DFT results

Within r2SCAN meta-GGA, Fe3Co2Ir3 [Pmmm, No. 47] is found to have an energy above the convex hull of 120 meV atom⁻¹, a cohesive energy of the solid of 5.65 eV/atom, a DOS at E_F of 0.59 per eV per atom, a bare electronic specific heat coefficient γ of 11.12 mJ/(mol K²), a volumetric mass density of 13.71 g/cm3 and a formation enthalpy with spin-orbit coupling of -0.050 eV/atom.
Within r2SCAN meta-GGA, Mn3Ge [Pmmn] is found to have a vibrational entropy S_vib at T = 50 K of 8.0 J/(mol K), a vibrational entropy S_vib at T = 100 K of 36.4 J/(mol K), a vibrational entropy S_vib at T = 200 K of 88.4 J/(mol K), a vibrational entropy S_vib at T = 298 K of 124.8 J/(mol K), a vibrational entropy S_vib at T = 600 K of 192.0 J/(mol K) and a vibrational entropy S_vib at T = 1000 K of 242.8 J/(mol K).
Within r2SCAN+rVV10, harmonic, BiSb3Se6 [P21/m, No. 11] is found to have an ω_upper/ω_lower of the lowest phonon gap (r2SCAN+vdW, 1 for no gap) of 1, a r2SCAN ZPE of 21.0 meV atom⁻¹ and a vibrational entropy S_vib at 298 K (r2SCAN) of 440 J/(mol K).
Y5AgS4 [C2/m, No. 12] was studied in r2SCAN meta-GGA, where its energy above the convex hull equals 35 meV atom⁻¹, its cohesive energy of the solid equals 5.37 eV/atom, its DOS at E_F equals 0.48 per eV per atom, its bare electronic specific heat coefficient γ equals 11.4 mJ/(mol K²) and its volumetric mass density equals 5.11 g/cm3.
Within r2SCAN meta-GGA, Ag7Zn5Sn [Imm2] is found to have an energy above the convex hull of 46 meV atom⁻¹, a cohesive energy of the solid of 2.36 eV/atom, a DOS at E_F of 0.27 per eV per atom, a bare electronic specific heat coefficient γ of 8.2 mJ/(mol K²), a volumetric mass density of 9.05 g/cm3 and a formation enthalpy with spin-orbit coupling of 0.007 eV/atom.
Within PBEsol+DMFT, PdAu6Al [P4/mmm, No. 123] is found to have a Sommerfeld parameter γ of 6.712 mJ/(mol K²).
CoAu6Zn12 [R-3m, No. 166] was studied in r2SCAN meta-GGA, where its energy above the convex hull equals 81 meV atom⁻¹, its cohesive energy of the solid equals 2.37 eV/atom, its DOS at E_F equals 0.23 per eV per atom, its bare electronic specific heat coefficient γ equals 10.3 mJ/(mol K²), its volumetric mass density equals 11.21 g/cm3 and its formation enthalpy with spin-orbit coupling equals -0.113 eV/atom.
Within PBEsol+DMFT, VCoGe [P63/mmc, No. 194] (under biaxial strain of -2.4% in the (0001) plane) is found to have a Sommerfeld parameter γ of 11.358 mJ/(mol K²).
Within a learned potential, harmonic, on a structure that the potential relaxed and DFT didn't, NaBa15Sr7GdAs16 [P1, No. 1] is found to have an upper edge divided by lower edge of the lowest-frequency gap in the phonon spectrum computed with a machine-learning force field (1 without a gap) of 1, a zero-point vibrational energy (ZPVE) from a machine-learning interatomic potential of 19.2 meV atom⁻¹ and a vibrational entropy at 298 K by a learned potential of 1836 J/(mol K).
Within r2SCAN meta-GGA, NbRu6Al5 [Immm] is found to have an energy above the convex hull of 0.0 meV atom⁻¹, a cohesive energy of the solid of 5.91 eV/atom, a DOS at E_F of 0.65 per eV per atom, a bare electronic specific heat coefficient γ of 18.4 mJ/(mol K²) and a volumetric mass density of 8.43 g/cm3.
Within r2SCAN meta-GGA, Sc5Pd9Si7 [P-6] is found to have an energy above the convex hull of 0.0 meV atom⁻¹, a cohesive energy of the solid of 5.22 eV/atom, a DOS at E_F of 0.29 per eV per atom, a bare electronic specific heat coefficient γ of 14.3 mJ/(mol K²) and a volumetric mass density of 6.86 g/cm3.
Within r2SCAN meta-GGA, Nb5Rh6Au [Immm, No. 71] is found to have an energy above the convex hull of 30 meV atom⁻¹, a cohesive energy of the solid of 6.11 eV/atom, a DOS at E_F of 0.69 per eV per atom, a bare electronic specific heat coefficient γ of 19.4 mJ/(mol K²), a volumetric mass density of 11.37 g/cm3 and a formation enthalpy with spin-orbit coupling of -0.428 eV/atom.
Within r2SCAN meta-GGA, Rb2Tl2PdO6 [C2/m, No. 12] is found to have a vibrational entropy S_vib at T = 50 K of 38 J/(mol K), a vibrational entropy S_vib at T = 100 K of 101 J/(mol K), a vibrational entropy S_vib at T = 200 K of 209 J/(mol K), a vibrational entropy S_vib at T = 298 K of 295 J/(mol K), a vibrational entropy S_vib at T = 600 K of 469 J/(mol K) and a vibrational entropy S_vib at T = 1000 K of 605 J/(mol K).
Within PBEsol+DMFT, CoPd2Ni6 [C2/m] is found to have a Sommerfeld parameter γ of 223.83 mJ/(mol K²).
Mn7SiO12 [I41/acd, No. 142] was studied in r2SCAN+U, where its vibrational entropy S_vib at T = 50 K equals 14 J/(mol K), its vibrational entropy S_vib at T = 100 K equals 66 J/(mol K), its vibrational entropy S_vib at T = 200 K equals 210 J/(mol K), its vibrational entropy S_vib at T = 298 K equals 342 J/(mol K), its vibrational entropy S_vib at T = 600 K equals 634 J/(mol K) and its vibrational entropy S_vib at T = 1000 K equals 876 J/(mol K). Measurements on it find a standard entropy of 416.4 J/(mol K) (braunite, 298.15 K).
Within PBEsol+DMFT, Ba2Sr2RhAu [P-4m2] is found to have a Sommerfeld parameter γ of 1.422 mJ/(mol K²).
LiSr4Rh3H12 [Im-3m, No. 229] was studied in r2SCAN meta-GGA, where its energy above the convex hull equals 19 meV atom⁻¹, its cohesive energy of the solid equals 3.27 eV/atom, its DOS at E_F equals 0.22 per eV per atom, its bare electronic specific heat coefficient γ equals 10.4 mJ/(mol K²) and its volumetric mass density equals 5.15 g/cm3.
Sr3Zn4Ga2 [C2/m, No. 12] was studied in r2SCAN meta-GGA, where its energy above the convex hull equals 56 meV atom⁻¹, its cohesive energy of the solid equals 2.19 eV/atom, its DOS at E_F equals 0.47 per eV per atom, its bare electronic specific heat coefficient γ equals 9.90 mJ/(mol K²) and its volumetric mass density equals 5.07 g/cm3.
HfTi3CN3 [Pm-3m, No. 221] was studied in r2SCAN meta-GGA, where its softest optical mode frequency at q = 0 (negative if unstable) equals 200.1 1/cm, its linear CTE α_avg (300 K) equals 6.349 ppm/K, its overall Grueneisen parameter (T = 300 K) equals 1.796, its C_p(300 K) equals 150.96 J/(mol K) and its S(298.15 K) equals 128.56 J/(mol K).
Pr2MgNiO6 [P21/m] was studied in r2SCAN, harmonic, at constant volume, where its harmonic vibrational heat capacity at 298 K calculated with r2SCAN equals 193 J/(mol K).
Within PBEsol+DMFT, CrB-type MnB (under biaxial strain of +2% in the (001) plane) is found to have a Sommerfeld parameter γ of 19.820 mJ/(mol K²). When unstrained MnB (Pnma) is measured, the Sommerfeld coefficient is 5.48 mJ/(mol K²).
CaMgGe2 [Pnma] was studied in PET-MAD, harmonic, on a structure that the potential relaxed and DFT didn't, where its upper edge divided by lower edge of the lowest-frequency gap in the phonon spectrum computed with a machine-learning force field (1 without a gap) equals 1.15, its zero-point vibrational energy (ZPVE) from a machine-learning interatomic potential equals 30.3 meV atom⁻¹ and its vibrational entropy at 298 K by a learned potential equals 136.8 J/(mol K).
Within r2SCAN meta-GGA, MnAu6Sn [C2/m] is found to have an energy above the convex hull of 47 meV atom⁻¹, a cohesive energy of the solid of 3.49 eV/atom, a DOS at E_F of 0.30 per eV per atom, a bare electronic specific heat coefficient γ of 5.76 mJ/(mol K²), a volumetric mass density of 15.66 g/cm3 and a formation enthalpy with spin-orbit coupling of -0.112 eV/atom.
Within r2SCAN meta-GGA, Mn3FeRh12 [P4/mmm, No. 123] is found to have an energy above the convex hull of 18 meV atom⁻¹, a cohesive energy of the solid of 5.17 eV/atom, a DOS at E_F of 0.95 per eV per atom, a bare electronic specific heat coefficient γ of 35.8 mJ/(mol K²) and a volumetric mass density of 11.06 g/cm3.